DFT results

| Compound | Space group | Functional | Formation energy [eV per atom] |
|---|---|---|---|
| MgHf2In3 | Cmmm | r2SCAN | -0.25 |